First-principles data

At the PET-OMat-S (machine-learned potential) level, L12 TiNi3 in Pm-3m shows a cell volume (Z = 1) of 46.66 Å³.
At the r2SCAN+U level, V3Si2O8 in Pc shows a cell volume of 263.1 Å³, a number of formula units Z of 2 and a volume per atom of 10.12 Å³.
According to r2SCAN meta-GGA, LiSiC2 in I41/amd has a cell volume of 1032 Å³ and a number of atoms in the cell of 64.
According to DFT (PBE), BaLa2V5 in P63/mmc has a cell volume of 393.0 Å³, a number of formula units Z of 2 and a volume per atom of 24.56 Å³.
At the r2SCAN+U level, Fe11Ti5O24 in P1 shows a cell volume (Z = 1) of 416.4 Å³ and a volume per atom of 10.41 Å³.
At the EAM (force field) level, W4Mo in I4/m shows a cell volume (10 atoms) of 158.8 Å³.
According to HSE06 hybrid DFT, LaTaO4 in I41/a has a cell volume (Z = 4) of 338.5 Å³.
At the DFT (PBEsol) level, SnSi3 in P-6m2 shows a cell volume of 185.7 Å³ and a number of formula units Z of 2.
At the r2SCAN meta-GGA level, Ba3CaAu2O4Cl2 in Pm shows a cell volume (12 atoms) of 289.7 Å³.
At the DFT (PBEsol) level, InTi4N3 in P63/mmc shows a cell volume of 185.0 Å³ and a number of formula units Z of 2.
According to r2SCAN meta-GGA, Pd5SnPb in P4/mmm has a cell volume (Z = 1) of 125.5 Å³.
According to r2SCAN meta-GGA, Li7Ba3Au2 in P-3m1 has a cell volume (12 atoms) of 356.9 Å³.
According to r2SCAN meta-GGA, Th3P2N2 in I213 has a cell volume (Z = 4) of 541.5 Å³ and a volume per atom of 19.34 Å³.
According to r2SCAN+U, K2VO(P2O7) in P4bm has a cell volume (Z = 2) of 371.8 Å³ and a volume per atom of 14.30 Å³.
According to r2SCAN meta-GGA, Ba3Mg2Zn in P4/mmm has a cell volume of 234.4 Å³, a number of atoms in the cell of 6 and a volume per atom of 39.06 Å³.
According to MACE-MPA-0 (machine-learned potential), LaMnTiPb2 in I-4m2 (remark: not the ground state) has a cell volume (10 atoms) of 254.1 Å³ and a volume per atom of 25.41 Å³.
According to DFT (PBE), CuAlSiSe4 in I-4 has a cell volume of 326.1 Å³ and a number of formula units Z of 2.
According to DFT-LDA, BaSrAuBi in F-43m has a cell volume (Z = 4) of 501.4 Å³.
At the r2SCAN meta-GGA level, SrTiNiAs2 in I-4m2 shows a cell volume of 203.1 Å³ and a number of formula units Z of 2.
At the r2SCAN+rVV10 level, LaGa2Al2 in I4/mmm shows a cell volume (Z = 2) of 200.8 Å³ and a volume per atom of 20.08 Å³.
According to DFT (PBEsol), Pt4Ag in I4/m has a cell volume (Z = 2) of 152.6 Å³ and a volume per atom of 15.26 Å³.
According to HSE06+D3, C2H8Cl2N4S2Zn in P-1 has a cell volume (38 atoms) of 512.3 Å³.
According to PBE+D3(BJ), TaMoSe2Te2 in P-6m2 has a cell volume of 134.3 Å³ and a number of formula units Z of 1.
At the HSE06 hybrid DFT level, CsCl-type ruthenium aluminide shows a cell volume (2 atoms) of 26.24 Å³ and a volume per atom of 13.12 Å³.
At the HSE06 hybrid DFT level, Na2TiO3 in C2/m shows a cell volume (24 atoms) of 266.2 Å³.
At the r2SCAN+D3(BJ)-ATM level, La2HfSn2 in Immm shows a cell volume (10 atoms) of 298.8 Å³ and a volume per atom of 29.88 Å³.
According to r2SCAN meta-GGA, CsLiPtF6 in P312 has a cell volume (9 atoms) of 160.0 Å³ and a volume per atom of 17.78 Å³.
At the HSE06 hybrid DFT level, Bi2MgS4 in Fd-3m shows a cell volume of 1457 Å³ and a number of atoms in the cell of 56.
According to r2SCAN meta-GGA, MnGa2Al6 in P-62c has a cell volume (18 atoms) of 273.9 Å³.
At the HSE06 hybrid DFT level, Ta2In in I4/mmm shows a cell volume of 114.9 Å³ and a number of formula units Z of 2.
At the rev-vdW-DF2 level, SiSSe in P3m1 shows a cell volume of 59.99 Å³ and a number of atoms in the cell of 3.
At the rev-vdW-DF2 level, Sn2SSe in Pmn21 shows a cell volume (8 atoms) of 207.5 Å³.